Calculated properties

DFT (r2SCAN) run on Bi2P4O13 (C2/c) finished: gap slope with pressure = 58.1 meV/GPa, theoretical gap slope with log volume = -2.88 eV, theoretical least direct gap slope with log volume = -1.84 eV, hydrostatic bulk modulus = 49.5 GPa
DFT (r2SCAN) run on Ta4W5 (I4/mmm) finished: bulk modulus = 263 GPa
r²SCAN+rVV10 and r²SCAN run on CuAu-ordered CuAlSe2 (P-4m2) finished: mean longitudinal polar phonon = 38 meV
DFT (r2SCAN) run on MgNi4As2 (P42/mnm) finished: elastic constant (C11) = 179 GPa, elastic constant (C12) = 132 GPa, elastic constant (C13) = 124 GPa, elastic constant (C33) = 242 GPa, elastic constant (C44) = 50.3 GPa, elastic constant (C66) = 53.7 GPa
DFT (r2SCAN) run on MgNb2S4 (Pnnm), temperature: 300 K finished: cubic forces at classical thermal displacements percent of harmonic = 13, four phonon percent of heat carrying phonons scattering = 3, tunnelling percent of conductivity = 1
PET-OMat-S (machine-learned potential) run on In2Ga5P3Sb4 (P1), Si_{Ga} defect (site 3 of 5), 1/15 substitution finished: substitution energy = 0.92 eV
hybrid DFT (HSE06) run on Tl2ZnCl4 (P21/m) finished: theoretical least direct gap = 4.60 eV, theoretical band gap with spin-orbit coupling = 4.24 eV, theoretical least direct gap with spin-orbit coupling = 4.32 eV
r²SCAN with HSE06 band edges run on Sr2CaO3 (P-3m1), interstitial O finished: unpaired electrons (charge +1) = 1, unpaired electrons (charge 0) = 0.00, unpaired electrons (charge -2) = 0.00
BEEF-vdW run on BaRh2Sb (R-3m), Pb_{Sb} defect, 1/8 substitution (remark: doubtful: it includes the strain energy of another functional's geometry) finished: substitution energy = 1.28 eV
DFT-PBEsol run on Zn2HgTe3 (P1) (remark: doubtful: the gap is so narrow that the bands may be inverted) finished: hole mass (harmonic mean over directions) = 0.351 m_e
mBEEF run on Rh2Pd3 (R-3m), +1.6% uniaxial strain along [1-100] finished: theoretical band gap = 0.00 eV
r²SCAN with HSE06 band edges run on Sm2Ti2O5S2 (I4/mmm), Mg substitutional on Sm (remark: further charges may be stable; 4f levels left out) finished: transition level below conduction band (0/-1) = 1.69 eV
DFT (r2SCAN) run on Ti2Pt2InBi (I-42d), temperature: 600 K finished: median free path (heat carriers) = 60 nm, median speed (heat carriers) = 2.0 km/s, median lifetime (heat carriers) = 20 ps
DFT (r2SCAN) run on Cu4CrSe4 (I-42m) finished: net moment = 0.22 μB per atom
hybrid DFT (HSE06) run on triclinic CaGe2O5 finished: electronic permittivity = 3.40, refractive index = 1.84, birefringence = 0.055, reflectance below the gap = 0.088, electronic polarisability = 9.63 Å³ per formula unit
r²SCAN shifted to the HSE06 gap run on RaMg2(AsO4)2 (R-3) finished: refractive index at long wavelengths = 1.72, electronic permittivity = 2.95, refractive index at 589 nm = 1.74, birefringence at long wavelengths = 0.009, birefringence at 589 nm = 0.009, Abbe number = 59
hybrid DFT (HSE06) run on alpha-Al2O3 (R-3c) finished: theoretical band gap = 8.13 eV [experiment: band gap 8.8 eV (α, 300 K)]
DFT (r2SCAN) run on marcasite-type RuN2 finished: superconducting temperature at other mu star (0.10) = 8.1 K, superconducting temperature at other mu star (0.16) = 3.4 K
DFT (r2SCAN) run on Zn3Fe2Al4Te12 (I-42m) finished: largest atomic moment = 3.43 μB, magnetisation = 0.00 T, lead of parallel spins over the best other order = -399 meV per magnetic atom
PBE0 run on hexagonal La2O3 (P-3m1), Y_{La}-Zr_{La} pair finished: binding energy (positive if they attract) (Y_La(0) + Zr_La(+1) → Y_La–Zr_La(+1)) = 0.17 eV, binding energy (positive if they attract) (Y_La(0) + Zr_La(-1) → Y_La–Zr_La(-1)) = 0.22 eV
DFT (r2SCAN) run on (21-31)-oriented HfTi7 surface (P-6m2) finished: surface energy = 2.18 J/m²
r²SCAN+U run on YCrSnO6 (Cc) finished: shear modulus = 64.1 GPa, Young's modulus = 168 GPa, Poisson ratio = 0.31, density = 5.34 g/cm³, hydrostatic bulk modulus = 143 GPa, universal anisotropy index = 0.74
r²SCAN+U and HSE06 run on CaLaMnNbO6 (Pc) finished: strongest infrared line = 331 cm-1, strongest infrared line's intensity = 1085 km/mol, total infrared intensity = 11489 km/mol, highest polar longitudinal frequency = 727 cm-1
DFT (r2SCAN) run on ScGe2 (Cmcm), -1% biaxial strain in the (001) plane finished: lowest optical phonon at the zone centre (negative if imaginary) = 87.95 cm⁻¹